Computed values

CoPdSi (F4̄3m)
functional: PBEsol
lowest zone-centre optic mode frequency (negative when imaginary): 247.1 cm^-1
orientation-averaged linear thermal expansion coefficient α_L(300 K): 7.930 ppm/°C
macroscopic Grüneisen parameter at 300 K: 1.675
heat capacity at constant pressure (300 K): 67.98 J/(mol K)
entropy at 298.15 K: 78.00 J/(mol K)

trigonal BaSi₂
functional: r2SCAN
lowest zone-centre optic mode frequency (negative when imaginary): 138.6 cm^-1
orientation-averaged linear thermal expansion coefficient α_L(300 K): 10.43 ppm/°C
in-plane (⊥ c) coefficient of linear thermal expansion at 300 K: 9.907 ppm/°C
linear thermal expansion coefficient parallel to the c axis at 300 K: 11.49 ppm/°C
macroscopic Grüneisen parameter at 300 K: 1.141
heat capacity at constant pressure (300 K): 69.54 J/(mol K)
experimental value: BaSi2 (Pnma): linear thermal expansion coefficient = 8.2 10⁻⁶/K (293 to 923 K)